Computed values

[DFT (r2SCAN)] rhombohedral RbGaSe2O7 (R-3m): conduction-band density-of-states effective mass = 0.72 m_e, effective conduction band density of states (300 K) = 1.5e+19 cm⁻³, energy difference between the first and second conduction bands = 0.15 eV, hole effective mass = 2.6 m_e, valence-band density-of-states effective mass = 4.0 m_e, 300 K effective density of valence-band states NV = 2e+20 cm⁻³
[DFT (r2SCAN)] orthorhombic HgCa2F6 (Immm): conduction-band density-of-states effective mass = 0.72 m_e, effective conduction band density of states (300 K) = 1.5e+19 cm⁻³, energy difference between the first and second conduction bands = 4.59 eV, hole effective mass = 4.0 m_e, valence-band density-of-states effective mass = 6.3 m_e, 300 K effective density of valence-band states NV = 4e+20 cm⁻³
[r²SCAN+U] Ca6Co5O15 (C2): conduction-band density-of-states effective mass = 8.7 m_e, effective conduction band density of states (300 K) = 6.4e+20 cm⁻³, separation between the lowest conduction band and the next one of the same spin = 0.00 eV, energy distance to the bottom of the conduction band of opposite spin = 0.24 eV, hole effective mass = 18 m_e, valence-band density-of-states effective mass = 16 m_e
[r²SCAN+U] triclinic FeNa2GeF6 (P1): conduction-band density-of-states effective mass = 1.1 m_e, effective conduction band density of states (300 K) = 3.1e+19 cm⁻³, separation between the lowest conduction band and the next one of the same spin = 0.28 eV, valence-band density-of-states effective mass = 32 m_e, 300 K effective density of valence-band states NV = 4.5e+21 cm⁻³, valence-band separation Ev1 − Ev2 within the VBM spin channel = 0.91 eV